Simulation summary

Q: What does SevenNet-0 (machine-learned potential) give for NbAg8 (I4/mmm)?
A: The conventional cell volume (18 atoms) is 322.1 Å³.